DFT results

Crystal & Space group & Functional & Hydrogenic donor binding energy [meV] & Donor Bohr radius [angstrom] & Static dielectric constant for point-charge screening \\
\hline
tetragonal ordered In$_{0.5}$Ga$_{0.25}$Al$_{0.25}$P & P$\bar{4}$2c & r2SCAN & 29.7 & 20.8 & 11.5 \\